DFT results

When Ga2Te3 (sphalerite, F-43m) is measured, the band gap is 1.35 eV (298 K). According to HSE06, Ga2Te3 in Cc has a calculated VBM–CBM gap of 1.4 eV.
At the r2SCAN level, Sc₂Cu₃Si in P6₃/mmc (remark: metallic, and in good metals electrons carry most of the heat) shows a B/G of 1.65, a longitudinal sound velocity of 6.24 km/s, a speed of sound (transverse waves) of 3.61 km/s, a Debye velocity of 4.00 km/s, a θ_D of 487 K and a κ_L,min of 1.2 W m-1 K-1.
At the r2SCAN level, PtCu₅Al₂ in Pbam shows an electronic density of states N(E_F) with SO coupling of 0.32 per eV per atom and an E_coh with spin-orbit coupling of 4.31 eV/atom.
At the r²SCAN + SOC level, YV₂Fe₁₀ in Immm shows a m_orb(V) for M ∥ c of -0.033 μ_B and a V orbital magnetic moment (spin quantization axis along a) of -0.029 μ_B.
At the r2SCAN level, Ni7SnSb2 in I4/mmm shows a V_zz at the Sn nucleus of -2.81 ×10²¹ V/m², an asymmetry parameter η of the Sn EFG tensor of 0.00, a V_zz at the Sb nucleus of -8.29 ×10²¹ V/m², an asymmetry parameter η of the Sb EFG tensor of 0.00, a Sb NQCC (absolute value) of 109 MHz and a highest Sb NQR frequency of 32.6 MHz.
According to PBEsol+DMFT, HfV₂C₂ in R3̄m (uniaxially strained by +1.5% along [112̄0]) has a maximum PM-phase persistent d-shell moment of 0.122 μ_B, a maximum equal-time d-shell moment of 1.758 μ_B and a ratio of the quasiparticle effective mass to the band mass of 1.201.
According to r2SCAN, RhCo₆ in C2/m (biaxial ε_∥ = +1.5%, (001) plane) has an electronic DOS in a window of about ±0.2 eV centered on the Fermi energy of 0.756 states/eV per atom, a spin polarization P close to the Fermi level of -60.56 %, a largest on-site spin moment of 1.973 μ_B and a mean in-plane stress σ_∥ (positive = tensile) of 5.730 GPa.
At the r²SCAN+rVV10 level, a neutral vacant H site (VH) (1-fold site) in BaMg₂FeH₈ in P3̄m1 (36-atom cell, μ_i = μ_i(pure element)) shows a defect formation energy of 1.5 eV.
At the r2SCAN level, CaYPt₂ in P4/mmm (uniaxially strained by -0.75% along [001]) shows a lowest q = 0 optical phonon frequency ν_opt (minus sign if imaginary) of 71.82 cm⁻¹.
At the r2SCAN level, CrRh6In5 in Cmmm shows a nearest-neighbour Rh–In distance of 2.70 angstrom and a nearest-neighbour Cr–Rh distance of 2.74 angstrom.
According to r²SCAN + SOC, SrAgScSe₃ in P2₁/m (remark: The undoped crystal's own electrons and holes change the coefficient by 10 μV/K or more up to 10¹⁸ per cm³ at 900 K, and the second set's often at heavier doping and lower temperature too. Those values hang on the gap, and on giving electrons and holes the same relaxation time. r2SCAN usually makes a gap too narrow. HSE06 gives these bands a gap of 1.40 eV) has a ratio of electrical conductivity to relaxation time at 600 K without doping of 0.00089 ×10¹⁸ per Ω m s and a ratio of electrical conductivity to relaxation time at 900 K without doping of 0.027 ×10¹⁸ per Ω m s.
At the r²SCAN+rVV10 level, ordered CdTe₀.₂₅Se₀.₇₅ in Pmm2 shows a vibrational Helmholtz energy A_vib at 50 K of 20 meV per atom, a vibrational Helmholtz energy A_vib at 100 K of 12 meV per atom, a vibrational Helmholtz energy A_vib at 200 K of -17 meV per atom, a vibrational Helmholtz energy A_vib at 298 K of -57 meV per atom, a vibrational Helmholtz energy A_vib at 600 K of -226 meV per atom and a vibrational Helmholtz energy A_vib at 1000 K of -509 meV per atom.
At the r²SCAN+U level, Sr₂La₃Co₄FeO₁₅ in R3m shows a volume of 11 Å³/atom.
According to strained cells' stresses (r²SCAN+rVV10), K₂InAlSn₄ in Cc (temperature: 900, bands: hse06, carriers: electrons, doping: 19) has a longitudinal elastic constant supplied to AMSET of 75 GPa.
At the HSE06 level, Hg₃NBr₃ in Pm shows a lowest q = 0 optical phonon frequency ν_opt (minus sign if imaginary) of 17.43 cm⁻¹.
According to r2SCAN, Fe₅Te₄ in C2/m has a Fe 3d PDOS at E_F (states/eV/Fe atom) of 0.36, a Te 5s PDOS at E_F (states/eV/Te atom) of 0.007 and a Te 5p PDOS at E_F (states/eV/Te atom) of 0.35.
At the r²SCAN+rVV10 with HSE06 band edges level, a S-for-As substitution (SAs) in Sr₄As₂O in I4/mmm shows a (+/0) CTL below the CBM of 0.01 eV.
According to r²SCAN+U, BaFe₂F₈ in C2 has a maximum local spin magnetic moment μ_spin within a sphere of 4.03 μ_B, an average spin splitting within 1 eV below the valence band maximum of 0.036 eV, a splitting between spin-up and spin-down bands averaged over the bottom 1 eV of empty states of 0.019 eV and an energy difference E_non-AM − E_AM between the most stable non-altermagnetic and altermagnetic orders of 0.4 meV per magnetic atom.
At the r²SCAN with HSE06 band edges level, a F-for-O substitution (FO) in scheelite LuNbO₄ shows a FWHM at room temperature of the luminescence from hole capture by a centre of charge 0 of 0.66 eV.
At the r2SCAN level, TaSbO4 in Pna21 shows a V_zz at the Ta nucleus of 24.0 ×10²¹ V/m², an asymmetry parameter η of the Ta EFG tensor of 0.17, a Ta NQCC (absolute value) of 1842 MHz, a highest Ta NQR frequency of 394 MHz, a V_zz at the Sb nucleus of -34.1 ×10²¹ V/m² and an asymmetry parameter η of the Sb EFG tensor of 0.27.
At the r2SCAN level, AlVO₄ in I4̄ shows an Al 3p orbital occupancy per atom of 0.6, a normalized first moment of the occupied Al 3p projected density of states about the VBM of -3.05 eV, a V 3d orbital occupancy per atom of 2.9, a normalized first moment of the occupied V 3d projected density of states about the VBM of -3.20 eV, an O 2p orbital occupancy per atom of 4.9 and a normalized first moment of the occupied O 2p projected density of states about the VBM of -2.07 eV.
According to r2SCAN, Ca₃AlN₃ in P2₁/c has a formation energy per atom of -1.2 eV/atom.
According to HSE06, Rb5AgO2S in P4/mmm has a calculated direct gap E_g^dir of 2.62 eV and a bandgap calculated with spin–orbit coupling (SOC) of 2.57 eV.
At the MACE-MPA-0 (machine-learned potential) level, HfRh2Zn in Fm-3m shows a formation energy per atom of -0.8 eV/atom.